orthorhombic Fe2Pd(1 0 3) in No. 71 by r2SCAN => WF 4.45 eV
orthorhombic Au4Pd3Sc in No. 71 by r2SCAN => Sc 3d partial density of states at the Fermi level per eV per Sc atom 0.50, Pd 4d partial density of states at the Fermi level per eV per Pd atom 0.24, Au 5d partial density of states at the Fermi level per eV per Au atom 0.12
monoclinic F12Sb2Sr in No. 5 by r2SCAN+rVV10 => single-crystal elastic constant C44 8.7 GPa, single-crystal elastic constant C55 13.4 GPa, single-crystal elastic constant C66 4.6 GPa, single-crystal elastic constant C15 5.4 GPa, single-crystal elastic constant C25 -5.6 GPa, single-crystal elastic constant C35 -0.3 GPa
monoclinic Br5FeKSr in No. 15 by r2SCAN+U+rVV10 shifted to the HSE06 gap => n(589 nm) nearly ⊥ bc 1.73, refractive index (589 nm, 5° from c) 1.74, n (E ∥ b, λ = 589 nm) 1.75
AgCu2PSe4 in I-42m by r2SCAN+SOC (remark: The undoped crystal's own electrons and holes change the coefficient by 10 μV/K or more up to 10¹⁸ per cm³ at 600 K and up to 10¹⁹ at 900 K, and the second set's often at heavier doping and lower temperature too. Those values, of which some even have their sign reversed, hang on the gap, and on giving electrons and holes the same relaxation time. r2SCAN usually makes a gap too narrow. HSE06 gives these bands a gap of 1.22 eV) => thermopower S (undoped, a direction, 300 K) -551 μV/K, thermopower S (undoped, a direction, 600 K) -259 μV/K, thermopower S (undoped, a direction, 900 K) -160 μV/K, intrinsic Scc(300 K) -538 μV/K, intrinsic Scc(600 K) -289 μV/K, intrinsic Scc(900 K) -156 μV/K
monoclinic Dy2O3 in C2/m, Dy vacancy, site 4i at 0.19 0 0.14 by r2SCAN with HSE06 band edges (remark: 4f levels left out) => (3−/2−) thermodynamic transition level above the valence band edge 1.71 eV, (3−/2−) thermodynamic transition level below the conduction band edge 3.85 eV
rhombohedral AlNi2Sr in No. 166 by r2SCAN => B0 70 GPa
orthorhombic Er2HfS5 in No. 62, Nb_Hf, growth conditions most conducive to defect formation by r2SCAN with HSE06 band edges => formation energy with the Fermi level at midgap 0.44 eV
r-Al2Ti by r2SCAN => formation energy -0.47 eV atom⁻¹
orthorhombic CdMgS2 in No. 33 by r2SCAN => calculated Eg 2.81 eV
defect chalcopyrite Ga2S4Zn, temperature: 300 by HSE06 => lattice thermal conductivity along the most conductive direction at room temperature from the Boltzmann transport equation with HSE06 18.94 W m⁻¹ K⁻¹, isotopically pure mean κL at room temperature (HSE06, BTE) 16.03 W m⁻¹ K⁻¹, fraction of the scattering of heat-carrying phonons arising from four-phonon (4ph) processes in an HSE06 Boltzmann transport calculation at room temperature 8.1 %, phonon mean free path at 50% cumulative lattice thermal conductivity at room temperature (BTE, HSE06) 179.1 nm, a-axis lattice thermal conductivity at room temperature (BTE, HSE06) 13.78 W m⁻¹ K⁻¹, κL along b at room temperature (BTE, HSE06) 13.78 W m⁻¹ K⁻¹
tetragonal Cr2FeO4 by r2SCAN+U => centroid of the Fe-projected phonon DOS 188 cm-1, centroid of the Cr-projected phonon DOS 327 cm-1, centroid of the O-projected phonon DOS 481 cm-1
orthorhombic CoO3Tb by HSE06 => high-frequency dielectric constant 5.68, refractive index 2.38, birefringence 0.047, reflectance R (hν < Eg) 0.167, electronic part of the polarisability (αel) 7.49 Å³ per formula unit
orthorhombic Al3Ga in No. 65 by PBEsol => room-temperature resistivity 3.9 uOhm cm
tetragonal InLa3Mg2 in No. 123 by r2SCAN => bulk modulus B 35.0 GPa
amorphous LaPO4/GaN insulator-semiconductor interface by r2SCAN with hybrid band edges (remark: a learned potential made the glass) => valence-edge offset (barrier for holes) 1.06 eV
YFeInGaN4 in R3m by r2SCAN => mass per unit volume 5.95 g/cm³, energy relative to competing phases 163 meV/atom, energy of cohesion 4.70 eV atom⁻¹
face-centered cubic Al(111) on rhombohedral ZnSnF6(01-12) by r2SCAN+rVV10 => minimum distance across the interface d_min 1.85 Å, interface dipole potential step ΔV -1.62 eV
tetragonal BaGe2Pt2 in No. 139 by r2SCAN => Drude plasma energy ħΩ_p 5.21 eV, Fermi velocity vF (rms) 7.12 ×10⁵ m/s, resistivity–mean free path product (ρλ) 14.2 ×10⁻¹⁶ Ω m², minimum unscreened plasma frequency 2.79 eV, largest intraband plasma frequency 6.07 eV, ρλ product along the best axis 10.9 ×10⁻¹⁶ Ω m²
monoclinic Li4Mn3NiO16P4 in No. 6 by HSE06 => calculated minimum direct band gap 4.19 eV
monoclinic Pd8SbSe2 in No. 12 by r2SCAN => lightness in the CIE L*a*b* color space 79, CIELAB a* 1, b* coordinate in CIELAB colour space 5, chroma C* 6
beta-Si3N4 in P63/m, Au on Si's site by r2SCAN with HSE06 band edges => (0/+) thermodynamic transition level above the valence band edge 0.68 eV, (0/+) thermodynamic transition level below the conduction band edge 5.09 eV, (−/0) thermodynamic transition level above the valence band edge 1.57 eV, (−/0) thermodynamic transition level below the conduction band edge 4.20 eV, (2−/−) thermodynamic transition level above the valence band edge 2.61 eV, (2−/−) thermodynamic transition level below the conduction band edge 3.16 eV
Ge2SeS in Pmc21, V on Ge's site, site 2b at 0.5 0.36 0.25 by r2SCAN+rVV10 with HSE06 band edges (remark: further charges may be stable) => (0/+) thermodynamic transition level above the valence band edge 0.15 eV, (0/+) thermodynamic transition level below the conduction band edge 1.41 eV, (2−/0) thermodynamic transition level above the valence band edge 1.31 eV, (2−/0) thermodynamic transition level below the conduction band edge 0.24 eV
Hg3CdSe4 in Pmn21 by r2SCAN+rVV10 => centroid of the Hg-projected phonon DOS 57 cm-1, centroid of the Cd-projected phonon DOS 97 cm-1, centroid of the Se-projected phonon DOS 146 cm-1
RbCoZrS3 in P21/m by r2SCAN => number of electrons in occupied 4p states per Rb atom 6.0, normalized first moment of the occupied Rb 4p projected density of states about the VBM -11.67 eV, number of electrons in occupied 3d states per Co atom 7.7, normalized first moment of the occupied Co 3d projected density of states about the VBM -2.27 eV, number of electrons in occupied 4d states per Zr atom 2.7, number of electrons in occupied 3p states per S atom 4.8
cubic As4Ge3Os3(1 1 1) in No. 229 by r2SCAN+rVV10 => surface energy σ 0.98 J/m2
triclinic C24H12B2N4S4 in No. 2 by r2SCAN+rVV10 shifted to the HSE06 gap => lowest photon energy with direct absorption coefficient α_dir ≥ 10 μm⁻¹ 1.95 eV, η_max of an ideal 0.5 μm thick solar cell (direct transitions only) 22.1 %
hexagonal In5NiY3 in No. 189 by r2SCAN => mean ε2 over 800–2500 nm (interband only, no Drude term) 31
monoclinic Ba5Bi2O10 in No. 9 by r2SCAN shifted to the HSE06 gap => long-wavelength refractive index 2.00, high-frequency dielectric constant 4.01, refractive index at 589 nm 2.08, birefringence in the long-wavelength limit 0.054, Δn(589 nm) 0.069, Abbe number 15
monoclinic Na2S4SbSc in No. 10 by r2SCAN => V/N 21.5 Å^3/atom
hexagonal AuMgZn in No. 189 by r2SCAN => G 22.4 GPa, Young's modulus 61.9 GPa, negative ratio of transverse to axial strain 0.39, mass per unit volume 8.94 g/cm³, bulk modulus B 90.0 GPa, universal elastic anisotropy index 1.7
monoclinic CrO9P3 in No. 9 by r2SCAN+U => hole effective mass at 12° from the a* axis 2.4 m_0, mh* along b 18 m_0, hole eff. mass (12° from c) 28 m_0